Simulation summary

Calculations on orthorhombic Pt₅Cu₂Ge in Pbam with r²SCAN yield an interband ε2 (0.5 eV) of 96, an interband ε2 (0.75 eV) of 68, an interband ε2 (1 eV) of 55, an interband ε2 (1.25 eV) of 45, an interband ε2 (1.5 eV) of 31 and an interband ε2 (2 eV) of 21. With r²SCAN, we obtain for hexagonal EuHgSn in P6₃mc an interband ε2 (0.5 eV) of 19, an interband ε2 (0.75 eV) of 19, an interband ε2 (1 eV) of 27, an interband ε2 (1.25 eV) of 20, an interband ε2 (1.5 eV) of 20 and an interband ε2 (2 eV) of 41.